Calculated properties

monoclinic ordered Ga$_{0.25}$Al$_{0.25}$In$_{0.5}$As$_{0.5}$P$_{0.25}$Sb$_{0.25}$ [Pm, #6] / r2SCAN meta-GGA / formation energy -0.35 eV/atom
orthorhombic Cu$_{5}$Au$_{6}$ [Immm, #71] / DFT-LDA / D$_{calc}$ 15.62 g/cm3 / signed distance to the hull of all other phases (positive above) 42 meV/atom / D(E$_{F}$) 0.26 per eV per atom
tetragonal Nb$_{4}$NiB [P4/mcc, #124] / r2SCAN meta-GGA / volume-normalized absorption cross section of a small nanosphere in water (400–700 nm) 12 μm²/μm³ / volume-normalized absorption cross section of a small nanosphere in water (700–1350 nm) 3.4 μm²/μm³
orthorhombic copper(I) sulfide [Pnma, #62] / r2SCAN meta-GGA / pressure derivative of the band gap -63.3 meV/GPa / computed dE_g/d ln V 3.68 eV / computed derivative of the smallest direct gap with respect to ln V 4.50 eV / B 58.1 GPa
monoclinic LaPuNI$_{2}$Br [C2/m, #12] / HSE06 hybrid DFT / computed minimum direct band gap 2.03 eV
crystalline Cr$_{3}$Pt/a-Al$_{2}$O$_{3}$ interface, with 7 O/nm² at the interface / r2SCAN meta-GGA (remark: a learned potential made the glass) / electrode work function (WF) after interface cleavage 5.259 eV / W$_{sep}$ (unrelaxed) 1.555 J m-2
amorphous Si:H (24 at.% H, mass density 2.041 g cm⁻³) / r2SCAN+rVV10 (remark: a learned potential made the glass) / Cahill-Pohl minimum thermal conductivity at 300 K 1.0 W m⁻¹ K⁻¹ / high-temperature limit of the Cahill-Pohl minimum thermal conductivity 1.2 W m⁻¹ K⁻¹ / speed of sound (longitudinal) 6.89 km/s / shear-wave velocity V$_{S}$ 4.01 km/s
Mn3Co4Al [I4/mmm] / DFT (PBEsol) / ħω_p (majority spin) 2.2 eV / majority-spin DOS at E$_{F}$ 0.46 per eV per atom / λ (majority spin) 0.21 / spin-resolved λ$_{tr}$ for the majority channel 0.22
hexagonal ordered W$_{0.75}$Mo$_{0.25}$Te$_{0.5}$Se$_{1.5}$ [P$\bar{6}$m2, #187] / r2SCAN+rVV10 and r2SCAN / dominant Raman mode frequency 177 cm-1 / percentage of the total Raman spectral area in the strongest line 70 / Raman efficiency of the strongest peak 7900 ×10⁻⁹ per cm per sr / Raman scattering efficiency dS/dΩ summed over all modes 11000 ×10⁻⁹ per cm per sr / average electronic dielectric constant 13.02
trigonal WCuAl [P3$_{1}$12, #151] / r2SCAN meta-GGA / V/N 14.2 Å3/atom
orthorhombic iron dinitride [Pnnm, #58] / r2SCAN meta-GGA / mean vibrational wavenumber of the Fe sublattice 283 cm-1 / mean vibrational wavenumber of the N sublattice 611 cm-1
triclinic Rb$_{4}$SnO$_{4}$ [P$\bar{1}$, #2] / r2SCAN meta-GGA / hole effective mass at 12° from [110] 4.0 m0 / hole effective mass at 11° from [1$\bar{1}$1] 6.9 m0 / hole effective mass at 21° from [10$\bar{1}$] 19 m0
rhombohedral Mn$_{4}$SbSe$_{8}$ [R$\bar{3}$m, #166] / r2SCAN meta-GGA / Mn 3d PDOS at E$_{F}$ (states/eV/Mn atom) 0.23 / Sb 5s PDOS at E$_{F}$ (states/eV/Sb atom) 0.026 / Sb 5p PDOS at E$_{F}$ (states/eV/Sb atom) 0.071 / Se 4p PDOS at E$_{F}$ (states/eV/Se atom) 0.31
monoclinic NiRh$_{6}$Pt [C2/m, #12] / r2SCAN+SOC / local orbital moment on Ni with [1 0 0.47] as the spin quantisation axis 0.061 μ_B / Ni orbital moment for magnetization along the b axis 0.059 μ_B
orthorhombic CsAmI$_{3}$ [Cmcm, #63] / r2SCAN+rVV10 shifted to the HSE06 gap / index of refraction along a at a wavelength of 589 nm 2.44 / RI at 589 nm (along b) 2.04 / RI at 589 nm (along c) 2.10
tetragonal ZrGa$_{2}$Al [P4/mmm, #123] / HSE06 hybrid DFT / V/N 17.1 Å3/atom
monoclinic Ta$_{2}$Nb$_{3}$WC$_{4}$ [Pm, #6] / PET-MAD-S 1.6 (machine-learned potential) / V/N 12.6 Å3/atom
cubic HfV$_{4}$W [F$\bar{4}$3m, #216] / r2SCAN meta-GGA / total spin magnetic moment with spin-orbit coupling 0.21 μB per formula unit
tetragonal Ba$_{3}$Mg [P4/mmm, #123] / r2SCAN meta-GGA / magnetization M 0.03 Bohr magnetons per atom
monoclinic BiSbTe$_{3}$ [P2/m, #10], neutral Te vacancy defect, 2n position, fractional coordinates 0.28, 0.5, 0.36, Te-rich chemical potential / r2SCAN+rVV10 / defect formation energy (no ionic relaxation) 1.87 eV / change in total magnetic moment 0.0 μ_B
monoclinic Ca$_{2}$MgAu$_{2}$Ga$_{3}$ [Cm, #8] / r2SCAN meta-GGA / L* (CIELAB colour) 79 / a* value 1 / b* -2 / C* value in CIELAB color space 3
Cd7GaP16 [P1] / r2SCANh / formation energy -0.18 eV/atom
trigonal KNaCeF$_{6}$ [P$\bar{3}$, #147] / r2SCAN meta-GGA / average Bader charge of K 0.90 e / average Bader charge of Na 0.91 e / average Bader charge of Ce 2.68 e / average Bader charge of F -0.75 e
orthorhombic ordered In$_{0.5}$Ga$_{0.5}$Se [Imm2, #44] / rev-vdW-DF2 / hole eff. mass (directional harmonic avg.) 0.109 m0